In7GaAs4Bi4 [Pm] was studied in DFT-PBEsol, where its cell volume V equals 513.4 Å³ and its number of atoms in the cell equals 16. MgLu2Zn [Fm-3m] was studied in DFT-HSE06, where its cell volume V equals 379.4 Å³ and its number of formula units Z equals 4. Ni2InGe [Fm-3m] was studied in DFT-PBEsol, where its cell volume V (16 atoms) equals 220.2 Å³. ZnSnPSb [I212121] was studied in DFT-PBE, where its cell volume V equals 442.6 Å³, its number of atoms in the cell equals 16 and its volume per atom equals 27.66 Å³. NaCl-type yttrium monosulfide was studied in DFT (LDA), where its cell volume V equals 157.6 Å³ and its number of formula units Z equals 4. Ru2InPb3 [Fmmm] was studied in DFT-HSE06, where its cell volume V equals 550.3 Å³ and its number of atoms in the cell equals 24. Within DFT-PBEsol, CsVMo2O8 [P-3m1] is found to have a cell volume V (12 atoms) of 221.0 Å³. Within PET-OMAD-S (machine-learned potential), AgIn [P21/m] is found to have a cell volume V (4 atoms) of 81.10 Å³ and a volume per atom of 20.28 Å³.